Compound  Space group  Theory  Result
PdZrSe₂  P2₁/c  r²SCAN+rVV10  hole effective mass at 8° from the normal to the ab plane 0.34 m0; hole effective mass at 8 degrees from the crystallographic a direction 0.85 m0; b-axis hole mass mh,b 2.5 m0
ZrGeF₆  P2/c  r²SCAN+rVV10  effective mass of holes at 9° to the bc-plane normal 1.7 m0; effective hole mass along a direction tilted 9° from the c axis 3.9 m0; b-axis hole mass mh,b 4.0 m0